DFT results

Task: estimate the PBEsol+D3 result for C4H4Cl2 (P-1) (at 1.5 GPa).
Answer: electron band mass 1.12 m_e

Q: What does vdW-DF give for CsK2Ag3C6 (#12) (remark: doubtful)?
A: The electron band mass is 0.56 m_e.

Task: estimate the HSE06+D3(BJ) result for C26H12F6P2S4 (P-1) (remark: doubtful).
Answer: electron band mass 3.75 m_e

Task: estimate the TASK result for InSbSeTe2 (#160).
Answer: electron band mass 0.24 m_e

Task: estimate the r2SCAN+U result for FrMnMo2O8 (C2/m).
Answer: electron band mass 28.00 m_e

Task: estimate the GGA-PBEsol result for NaIrS2 (#164).
Answer: electron band mass 0.37 m_e

Task: estimate the r²SCAN result for AgZnGaS3 (#8).
Answer: electron band mass 0.19 m_e

Task: estimate the r²SCAN result for YZrO3 (C2).
Answer: electron band mass 2.80 m_e